Simulation summary

Task: estimate the DFT (r2SCAN) result for Mg3In (space group P63/mmc).
Answer: energy above hull (E_hull) 0.0 meV per atom, cohesive energy 1.99 eV per atom, density of states at the Fermi level 0.43 per eV per atom, γ_band 4.04 mJ/(mol K²) and density 3.51 g/cm³

Q: What does DFT (r2SCAN) give for GaHfSe (space group #129)?
A: The energy above hull (E_hull) is 66 meV per atom, the cohesive energy is 4.87 eV per atom, the density of states at the Fermi level is 0.41 per eV per atom, the γ_band is 2.94 mJ/(mol K²), the density is 9.60 g/cm³ and the formation energy per atom including spin-orbit coupling is -0.959 eV per atom.

Q: What does DFT (r2SCAN) give for Ti4CN2 (space group Cmcm)?
A: The energy above hull (E_hull) is 94 meV per atom, the cohesive energy is 6.56 eV per atom, the density of states at the Fermi level is 0.27 per eV per atom, the γ_band is 4.55 mJ/(mol K²) and the density is 5.19 g/cm³.

Q: What does PBEsol+DMFT give for a (100)-oriented CaNiSb2 surface (space group #129) (thickness t = 6.5 Å)?
A: The Sommerfeld constant is 9.104 mJ/(mol K²).

Q: What does PBEsol+DMFT give for Ni2PtAg3Bi6 (space group #148) (under biaxial strain of +0.5% in the (0001) plane)?
A: The Sommerfeld constant is 12.65 mJ/(mol K²).

Q: What does PBEsol+DMFT give for TiFeCoSi (space group F-43m) (-0.75% biaxial strain in the (001) plane)?
A: The Sommerfeld constant is 21.804 mJ/(mol K²).

Task: estimate the r2SCAN+rVV10 result for glassy 70.1ZnO-14.9Ga2O3-14.9WO3 (mol%) (remark: a learned potential made the glass).
Answer: vibrational entropy at 300 K 2.69 k_B per atom and zero-point energy 64.9 meV per atom

Task: estimate the r2SCAN+rVV10 result for amorphous Si62B22C10N6 at 2.080 g/cm³ (remark: a learned potential made the glass).
Answer: vibrational entropy at 300 K 1.95 k_B per atom and zero-point energy 80.6 meV per atom

Q: What does r2SCAN+rVV10 give for CdSe (space group P63/m)?
A: The heat capacity C_v at 50 K is 23.6 J/(mol K), the heat capacity C_v at 100 K is 38.0 J/(mol K), the heat capacity C_v at 200 K is 46.2 J/(mol K), the heat capacity C_v at 298 K is 48.2 J/(mol K), the heat capacity C_v at 600 K is 49.4 J/(mol K) and the heat capacity C_v at 1000 K is 49.8 J/(mol K).
When CdSe (P63mc) is measured, the heat capacity is 48.8 J/(mol K) (300 K).

Q: What does DFT (r2SCAN) give for Ca2LaPt2 (space group #11)?
A: The energy above hull (E_hull) is 72 meV per atom, the cohesive energy is 4.82 eV per atom, the density of states at the Fermi level is 0.44 per eV per atom, the γ_band is 5.25 mJ/(mol K²), the density is 7.28 g/cm³ and the formation energy per atom including spin-orbit coupling is -0.890 eV per atom.

Q: What does DFT (r2SCAN) give for CaLa2Mg5 (space group #139)?
A: The energy above hull (E_hull) is 63 meV per atom, the cohesive energy is 2.39 eV per atom, the density of states at the Fermi level is 0.77 per eV per atom, the γ_band is 14.48 mJ/(mol K²) and the density is 3.16 g/cm³.

Task: estimate the DFT (r2SCAN) result for NbCrPd14 (space group #123).
Answer: energy above hull (E_hull) 25 meV per atom, cohesive energy 4.39 eV per atom, density of states at the Fermi level 1.05 per eV per atom, γ_band 39.7 mJ/(mol K²) and density 11.33 g/cm³

Task: estimate the PBEsol+DMFT result for ordered Ba0.5Ca0.5RuO3 (space group #31) (pressurized to 5 GPa).
Answer: Sommerfeld constant 31.295 mJ/(mol K²)

Q: What does PBEsol+DMFT give for Y2RhPd (space group #225)?
A: The Sommerfeld constant is 4.964 mJ/(mol K²).

Task: estimate the r2SCAN+U result for Ra2YbMoO6 (space group #166).
Answer: energy above hull (E_hull) 0.0 meV per atom, density of states at the Fermi level 0.32 per eV per atom, γ_band 7.6 mJ/(mol K²), density 8.99 g/cm³ and formation energy per atom including spin-orbit coupling -2.943 eV per atom

Q: What does DFT (r2SCAN) give for BaNd2Sc2O7 (space group #136)?
A: The S_vib(50 K) is 19 J/(mol K), the S_vib(100 K) is 71 J/(mol K), the S_vib(200 K) is 180 J/(mol K), the S_vib(298 K) is 270 J/(mol K), the S_vib(600 K) is 457 J/(mol K) and the S_vib(1000 K) is 605 J/(mol K).